LiAlSi (P4/nmm, no. 129) / PBEsol with the coupling to phonons / linear specific heat coefficient 1.83 mJ/(mol K²)
Rb2PtSi2 (P-3m1) / r²SCAN (remark: doubtful: the gap is so narrow that the bands may be inverted) / harmonic average of the effective mass of holes over crystal directions 0.335 m_e
Co<sub>5</sub>Ga<sub>3</sub> (Immm, no. 71), double counting: fixed, kelvin: 600 / PBEsol+DMFT at 600 K with a fixed double counting / magnetic-ion PDOS normalized to the total DOS at the poorer DMFT gap edge (0 when the gap is absent or determined by a wide band) 0.0 %
OsO<sub>2</sub> (P4<sub>2</sub>/mnm, no. 136), at p = 2.5 GPa / GGA-PBE / mean density of states in a window of roughly ±0.2 eV centred on E<sub>F</sub> 0.486 states/eV per atom
4H-SiC with aluminum doping of 10^20.2 cm⁻³ for a growth temperature of 2100 °C and an anion share of 1 / r2SCAN (remark: in holes, at the solubility limit) / log₁₀(doping limit/cm⁻³) 20.57
V<sub>2</sub>Ga<sub>5</sub>Al (P4/mmm, no. 123) / r²SCAN / heat of formation -0.21 eV per atom
LaRu<sub>2</sub>Zn<sub>3</sub> (P6/mmm, no. 191) / a learned potential, which relaxed it where DFT didn't / volume from machine-learning force field relaxation without DFT refinement 17.37 Å³ per atom / MLIP formation energy of the MLIP-relaxed structure -0.148 eV per atom / ML-predicted energy above hull at the ML-relaxed geometry 98 meV per atom
Ba<sub>4</sub>Fe<sub>4</sub>O<sub>9</sub> (Fmmm, no. 69) / r2SCAN+U / magnetic moment 0.00 Bohr magnetons per atom
spinel Mg<sub>2</sub>SiO<sub>4</sub>, (001) biaxial strain, ε<sub>∥</sub> = -3%, ε<sub>⊥</sub> = 0 / rigid-ion Morse (force field) / E(ε) − E(0) 25.66 meV per atom / average in-plane stress (tensile positive) -15.40 GPa
AcPTe (P2<sub>1</sub>/m, no. 11) / HSE / heat of formation -1.41 eV per atom
CuCd (P4/mmm, no. 123) / GGA-PBEsol / bulk modulus K 109 GPa
alumotantite (AlTaO<sub>4</sub>) / HSE06, of the electrons alone, at long wavelengths / optical refractive index 2.060 / Δn 0.092
TiMoC (I-4m2, no. 119) / GGA-PBEsol / minimum optical phonon frequency ω<sub>min</sub> at the Γ point (imaginary modes negative) 161.8 cm⁻¹ / phonon-limited basal-plane resistivity at room temperature 42.68 μΩ·cm / phonon contribution to the c-axis resistivity at room temperature 41.50 μΩ·cm / λ 0.381 / electronic mean free path ℓ at room temperature 3.870 nm
SbTeI (C2/m, no. 12) / r2SCAN+D3 / calculated band gap 0.94 eV [lab value: SbTeI (phase not stated): optical gap 1.28 eV (in the basal plane, E perpendicular to c)]
Li<sub>2</sub>Mn<sub>3</sub>S<sub>4</sub> (I-42m, no. 121) / GGA-PBE / heat of formation -0.90 eV per atom
LiGaO<sub>2</sub> (I-42d, no. 122) / r2SCAN, for one domain at 0 K / magnitude of d<sub>33</sub> along [001] 0.0 pC/N
MgHfS2 (P63/mmc) / r²SCAN / magnetic moment 0.00 Bohr magnetons per atom
FeNiSi<sub>2</sub> (R3, no. 146) / r²SCAN / atomic volume 10.8 Å³ per atom
IrRh<sub>3</sub> (Pm-3m, no. 221) / PET-OMAD-S (machine-learned potential) / bulk modulus K 297 GPa
BeB<sub>4</sub> (Pnnm, no. 58) / GGA-PBE / atomic volume 6.9 Å³ per atom
elpasolite-type Cs<sub>2</sub>AgInF<sub>6</sub> / HSE / atomic volume 19.2 Å³ per atom
ScCu<sub>2</sub> (Imma, no. 74) / a learned potential, quasi-harmonic to first order, on a structure that the potential relaxed and DFT didn't / average linear thermal expansion coefficient at room temperature (machine-learning potential) 13.7 10⁻⁶/K / Grüneisen parameter γ at room temperature (MLIP) 1.64 / thermal pressure coefficient αK_T at room temperature (MLIP) 4.15 MPa/K / α<sub>a</sub>(300 K) from a machine-learned interatomic potential 2.6 10⁻⁶/K / linear thermal expansion coefficient along the b axis at room temperature from a machine-learned potential 20.2 10⁻⁶/K / linear thermal expansion coefficient α<sub>c</sub> at room temperature calculated with a machine learning interatomic potential 18.4 10⁻⁶/K
LaCrTeO<sub>6</sub> (P-31c, no. 163) / r2SCAN+U / maximum on-site magnetic moment 2.43 Bohr magnetons / magnetisation μ<sub>0M</sub> 0.00 T / energy of the lowest non-ferromagnetic order relative to the ferromagnetic state -5 meV per magnetic atom
KSr<sub>3</sub>BiO<sub>6</sub> (R-3c, no. 167) / r²SCAN / mass per unit volume 5.72 g/cm³ / ΔE vs. competing phases 1 meV per atom / atomization energy per atom 4.60 eV per atom